Simulation summary

Calculations on Al$_{3}$WTi$_{2}$ (space group #10) with PET-OMAD-S (machine-learned potential) yield a maximum phonon frequency at Γ (simulation cell) of 347.1 cm^-1.

Calculations on Ba2TiSnS6 (space group R-3) with r2SCAN meta-GGA yield a maximum phonon frequency at Γ (simulation cell) of 376.5 cm^-1.

With HSE06 hybrid DFT, we obtain for ordered IrPTe$_{0.75}$S$_{0.25}$ (space group #146) a maximum phonon frequency at Γ (simulation cell) of 417.9 cm^-1 and a ΔE$_{mix}$ vs. P213 IrPTe and P213 IrPS of 67.09 meV atom⁻¹.

Calculations on ordered Ta$_{0.75}$Nb$_{0.25}$S$_{2}$ (space group #71) with PET-OMAD-S (machine-learned potential) yield a maximum phonon frequency at Γ (simulation cell) of 443.8 cm^-1.